Computed values

Sn3Y4 (#220); DFT-PBE; magnetic moment per formula unit: 0.00 μB